DFT results

We ran a learned potential, quasi-harmonic to first order, on a structure that the potential relaxed and DFT didn't on orthorhombic Ca2MgNi3N3 [Amm2, orthorhombic] and found that its thermal expansion along c at 300 K by a learned potential is 12.8 10⁻⁶/K.

When Ti7F27 [C2] is calculated with r²SCAN+U, the formation energy is -3.57 eV per atom.

When trigonal Bi(IO3)2Cl [P3, trigonal] is calculated with HSE06 hybrid DFT, the computed least direct gap is 4.08 eV.

When orthorhombic LiMgIr [Pnma, orthorhombic] is calculated with r2SCAN meta-GGA, the density is 8.50 g/cm³, the cohesive energy is 3.65 eV/atom and the states at Fermi level is 0.34 per eV per atom.

When 10^20.1 cm⁻³ Ga-doped germanium grown at a temperature of 650 °C is calculated with r²SCAN, the log10 of the holes per cm³ is 20.10, the acceptor level is 0.00847 eV, the log10 of the solubility per cm³ is 20.78 and the supersaturation is -0.482 eV.

We ran r2SCAN meta-GGA on orthorhombic Be2Al2Te5 [Imm2, orthorhombic] and found that its volume is 27.9 Å³ per atom.

We ran r2SCAN meta-GGA on monoclinic Lu3Ni4Ir2B3 [C2, monoclinic] and found that its net magnetic moment is 0.00 μB per atom.

In experiments on BaTe (Fm-3m), the formation enthalpy is -269.6 kJ/mol. When rock salt barium telluride is calculated with DFT (PBEsol), the formation energy is -1.79 eV per atom.

When rhombohedral ordered GeSe0.5S0.5 [R3m, rhombohedral] is calculated with r²SCAN+rVV10, the density is 4.74 g/cm³, the energy above competing phases is 22 meV/atom and the cohesive energy is 3.72 eV/atom.

We ran DFT (PBE) on WC-type rhenium monocarbide and found that its lowest plasma frequency of any direction is 6.93 eV, its highest plasma frequency of any direction is 7.69 eV, its root-mean-square Fermi velocity is 7.09 10⁵ m/s, its resistivity times mean free path is 7.3 10⁻¹⁶ Ω m², its resistivity times mean free path, along the best axis is 5.9 10⁻¹⁶ Ω m² and its resistivity times mean free path, along the worst axis is 8.3 10⁻¹⁶ Ω m².

We ran r²SCAN with spin-orbit coupling, by independent particles and with the shift to HSE06's gap on tetragonal Sr3SnTe4 [I4/mmm, tetragonal] (gap: HSE06, wavelength: 589, thickness: 500) (remark: rough) and found that its absorption coefficient at 589 nm with spin-orbit coupling is 60.77 per μm.

We ran r2SCAN meta-GGA on hexagonal ordered Hf0.5Zr0.5N [P63/mmc, hexagonal] and found that its density is 10.40 g/cm³, its cohesive energy is 7.38 eV/atom and its states at Fermi level is 0.061 per eV per atom.